Computed values

Task: estimate the GGA-PBEsol result for In3 N7 Sc3 Y1 (#160).
Answer: wavenumber of the lowest-lying optical phonon at the Brillouin zone centre (negative if imaginary) 60.16 1/cm, ε_∞ (isotropic average) 9.220, phonon thermal conductivity perpendicular to the c-axis at 300 K 9.291 W/m·K and directionally averaged long-wavelength refractive index 3.036